Simulation summary

Q: What does DFT-r2SCAN give for BiInK2I4Br2 (space group P1)?
A: The unit-cell volume is 444.0 Å³, the number of atoms in the cell is 10 and the volume per atom is 44.40 Å³.

Task: estimate the mBEEF result for Al3PtNi2 (space group P3m1).
Answer: unit-cell volume 79.19 Å³, number of atoms in the cell 6 and volume per atom 13.20 Å³

Task: estimate the r2SCAN+rVV10 result for MnHoPS (space group Pmn21).
Answer: unit-cell volume 519.6 Å³ and number of formula units Z 6

Q: What does DFT-PBE give for AlGaP2 (space group R3m)?
A: The unit-cell volume (hexagonal axes) is 250.4 Å³ and the number of atoms in the cell is 12.